Simulation summary

Compound, Space group, Method, Remark, Result
CmRhIr, "Imma, No. 74", DFT (r2SCAN), -, conventional cell volume 216.7 Å³; number of atoms in the cell 12
zircon dysprosium vanadate, -, MS2, -, volume of the unit cell (24 atoms) 316.1 Å³
Ta₂CSe, "Imm2, No. 44", DFT-PBEsol, -, conventional cell volume 113.4 Å³; number of atoms in the cell 8; volume per atom 14.17 Å³
SnGe₃S₂Te₂, "Pm, No. 6", DFT-PBE, -, volume of the conventional unit cell 209.4 Å³; number of formula units Z 1
Mg₅SSe₄, "R3m, No. 160", DFT-PBEsol, -, unit cell volume (hexagonal axes) 762.2 Å³; number of atoms in the cell 30
Zn2Cr2Ti2O9, P-3c1, PBE+U, -, cell volume (Z = 2) 316.2 Å³; volume per atom 10.54 Å³
CuScAlO₄, "Cm, No. 8", DFT (r2SCAN), -, volume of the unit cell 298.2 Å³; number of formula units Z 4
TaRu₅, "Cmmm, No. 65", MACE-MPA-0 (machine-learned potential), -, unit-cell volume 176.5 Å³; number of atoms in the cell 12; volume per atom 14.70 Å³
Ga₅B₂P₄Sb₃, "R3m, No. 160", DFT (r2SCAN), -, "unit-cell volume (hexagonal axes, Z = 3) 874.6 Å³"
Zr₂N₂Se, "P6₃/mmc, No. 194", AM05, -, unit cell volume (Z = 2) 149.6 Å³; volume per atom 14.96 Å³
Mg2Si, Fm-3m, DFT-PBE, -, cell volume (Z = 4) 257.1 Å³
Ta₂MoN₃, "P-62m, No. 189", DFT-PBEsol, -, unit cell volume 66.11 Å³; number of formula units Z 1; volume per atom 11.02 Å³
V₂CoIn, "Immm, No. 71", DFT-PBEsol, -, unit cell volume (8 atoms) 109.5 Å³; volume per atom 13.68 Å³
PdAl₃, "P2₁/m, No. 11", PET-MAD-S 1.6 (machine-learned potential), -, conventional cell volume 120.9 Å³; number of formula units Z 2
NiRh₃Co₄, "P4mm, No. 99", MACE-MPA-0 (machine-learned potential), -, unit cell volume (8 atoms) 98.72 Å³
Y₃Mn₄Ga₄, "Immm, No. 71", DFT-PBE, -, conventional cell volume 414.9 Å³; number of atoms in the cell 22; volume per atom 18.86 Å³
Zn2HgS2Te, I-4m2, MACE-MPA-0+D3(BJ) (machine-learned potential), -, unit cell volume (12 atoms) 294.0 Å³
Na₂Zn₃Te₄, "P-43m, No. 215", rSCAN, -, unit cell volume 270.4 Å³; number of formula units Z 1
Sr₂O(CN₂), "C2/c, No. 15", rev-vdW-DF2, -, unit cell volume (Z = 4) 386.9 Å³
zinc-blende aluminium phosphide, -, PET-OMat-S (machine-learned potential), -, volume of the conventional unit cell (8 atoms) 167.1 Å³
Tb₄Ga₁₃, "Im-3m, No. 229", DFT (r2SCAN), -, cell volume V (Z = 2) 652.8 Å³
CuNbO₄, "C2/m, No. 12", DFT (r2SCAN), -, cell volume V 141.6 Å³; number of atoms in the cell 12
Ti₄GaC₂, "R-3m, No. 166", DFT (r2SCAN), -, unit cell volume (hexagonal axes) 619.9 Å³; number of atoms in the cell 42
Be2Zn4TeSe5, Cm, PET-OMAD-S+D3(BJ) (machine-learned potential), -, unit-cell volume 498.3 Å³; number of formula units Z 2
W₃Mo₅, "Cmm2, No. 35", PET-OMat-S (machine-learned potential), -, unit-cell volume 255.0 Å³; number of formula units Z 2; volume per atom 15.94 Å³
manganese gallium nitride, "Pm-3m, No. 221", DFT (r2SCAN), -, volume of the unit cell 63.50 Å³; number of atoms in the cell 5
NaTiHfTe₄, "Cm, No. 8", SevenNet-0 (machine-learned potential), -, unit cell volume (14 atoms) 438.8 Å³
SnSi₂Ge₃, "Imm2, No. 44", DFT-PBEsol, -, unit-cell volume (12 atoms) 282.1 Å³; volume per atom 23.50 Å³
In3AuSb4, I-42m, vdW-DF, -, cell volume 602.8 Å³; number of formula units Z 2; volume per atom 37.67 Å³
Sc₂Ni, "Fd-3m, No. 227", DFT (r2SCAN), -, cell volume V (Z = 32) 1756 Å³
CuAsS, "Pmn2₁, No. 31", DFT (LDA), -, conventional cell volume (Z = 2) 98.03 Å³
BaAg2SiO3Se, Cmm2, MACE-MPA-0+D3(BJ) (machine-learned potential), doubtful: it relaxed to a cell whose proportions differ from the given one's by over 8%, unit cell volume (32 atoms) 559.2 Å³